crystal & space group & functional & result \\
\hline
NaBaMnRuO6 & F-43m & DFT-HSE06 & calculated minimum vertical gap between the valence and conduction bands 1.12 eV \\
C7H7MnN7O & Cc & r²SCAN+rVV10 & calculated minimum vertical gap between the valence and conduction bands 1.16 eV \\
ScGaAl2S6 & R3m & HSE06+D3 & calculated minimum vertical gap between the valence and conduction bands 2.81 eV; calculated band-gap energy (incl. SOC) 2.42 eV; crystallographic density Dx 3.07 g/cm3; E_hull (compound itself excluded from the hull) 40 meV/atom \\
LiIrAg2H6 & P-3m1 & DFT-HSE06 & calculated minimum vertical gap between the valence and conduction bands 3.91 eV; calculated band-gap energy (incl. SOC) 2.47 eV; calculated direct gap Eg,dir with spin-orbit coupling included 3.71 eV \\
Ca2TeI2 & R-3m & r²SCAN+rVV10 & calculated minimum vertical gap between the valence and conduction bands 3.67 eV; calculated band-gap energy (incl. SOC) 2.66 eV \\
C32H30Ag2N4O8 & P-1 & DFT-HSE06 & calculated minimum vertical gap between the valence and conduction bands 2.78 eV; calculated band-gap energy (incl. SOC) 2.73 eV \\
Li3Co3MnO8 & C2/m & DFT-HSE06 & calculated minimum vertical gap between the valence and conduction bands 3.09 eV \\
Mo4SiTe8 & F-43m & DFT-HSE06 & calculated minimum vertical gap between the valence and conduction bands 0.65 eV \\